formula, symmetry, system, theory, remark, result
CaLa2Mg intermetallic, "Immm, No. 71", -, r2SCAN, -, E_form -0.02 eV atom⁻¹
Al2InP2As, "Cm, No. 8", -, PBEsol, doubtful, electron band mass 0.33 m_e
DyI2Cl, "C2/m, No. 12", -, HSE06, 4f levels left out, calculated direct band gap 3.92 eV; calculated band gap including spin-orbit coupling 3.64 eV; calculated smallest same-k valence-to-conduction gap with SOC 3.77 eV
P-4m2 CdZnTe2(001) [zincblende (100)] on I4/mcm Ba3TiS5(001), -, -, r2SCAN+rVV10, -, interface separation energy 0.83 J/m^2; minimum interfacial distance 2.16 angstrom; interface dipole 1.02 eV
strontium magnesium oxide SrMgO2, "P3121, No. 152", -, PBEsol, -, "C33 141.8 GPa; C44 36.33 GPa; highest phonon frequency at q = 0 for the cell used in the calculation 640.2 cm⁻¹; Poisson's ratio from the Hill-averaged bulk and shear moduli 0.315; polycrystalline longitudinal sound velocity 6.050 km/s; speed of sound (shear waves, polycrystal) 3.144 km/s"
IrLiRb2I4Br2, "C2/m, No. 12", -, PET-OMAD-S (machine-learned potential), -, E_form -1.09 eV atom⁻¹
Co4Pd4Pt5 intermetallic, "I4/m, No. 87", -, PET-OMat-S (machine-learned potential), -, mean atomic volume 14.3 Å³/atom
iron zinc antimonide FeZnSb6, "C2/m, No. 12", -, HSE06, -, calculated energy gap 0.00 eV
rubidium barium niobium selenide RbBaNbSe4, "P21/m, No. 11", -, r2SCAN+rVV10, -, Ba quadrupolar coupling magnitude 31.6 MHz; position of the highest-frequency peak in the barium NQR spectrum 17.8 MHz; V_zz at the Nb nucleus -3.40 ×10²¹ V/m²; EFG asymmetry (Nb) 0.35; Nb quadrupolar coupling magnitude 26.3 MHz; position of the highest-frequency peak in the niobium NQR spectrum 4.35 MHz
In2RhS4, Imma, at 300 K, r2SCAN, "metallic, and in good metals electrons carry most of the heat; the lattice part leaves out scattering by electrons, so may be too high", κ_lat 3.6 W/m·K; k_L (no isotope scattering) 3.7 W/m·K; phonon thermal conductivity κ_ph in grains of size 100 nm 2.2 W/m·K; phonon thermal diffusivity D_ph 2.0 mm²/s; C_V/V 1.78 MJ/(m³ K); anharmonic phonon linewidth as a percentage of phonon frequency (weighted by heat capacity) 1.8
KH(100) covered by Cu3TaTe4(100), -, -, r2SCAN+rVV10 with HSE06 band edges, -, valence band step from KH to Cu3TaTe4 0.48 eV; conduction band step from KH to Cu3TaTe4 -2.40 eV
YAu2Ga intermetallic, "R-3m, No. 166", -, r2SCAN, -, orbital-resolved DOS at E_F for Y 4d (eV⁻¹ per Y atom) 0.57; orbital-resolved DOS at E_F for Au 5d (eV⁻¹ per Au atom) 0.077; orbital-resolved DOS at E_F for Ga 4s (eV⁻¹ per Ga atom) 0.059; orbital-resolved DOS at E_F for Ga 4p (eV⁻¹ per Ga atom) 0.44
K2AgSb, Cmcm, -, r2SCAN+rVV10, -, energy above the ground-state hull 0.0 meV/atom; atomization energy per atom 2.43 eV atom⁻¹; calculated density 3.83 g/cc; formation energy per atom including spin-orbit coupling -0.481 eV atom⁻¹
Nb2GaC MAX phase, P63/mmc, -, PBEsol, without LO-TO splitting, top zone-centre optical mode 657 cm⁻¹
AlB3N3P, Amm2, -, r2SCAN, -, mean atomic volume 8.6 Å³/atom
Ca2Rh2Zn3 intermetallic, "C2/m, No. 12", -, r2SCAN, -, ⟨V_Bader⟩(Ca) 14.5 Å3; ⟨V_Bader⟩(Rh) 24.7 Å3; ⟨V_Bader⟩(Zn) 18.5 Å3